DFT results

| Crystal | Symmetry | Method | S1 exciton binding energy (BSE) [eV] | Singlet–triplet energy gap ΔEST [meV] | Energy spacing from the lowest singlet exciton (S1) to the first nondark one [meV] |
|---|---|---|---|---|---|
| Ba2SmSbO6 | Fm-3m | the Bethe-Salpeter equation (on r2SCAN's bands) | 0.482 | 222.3 | 482 |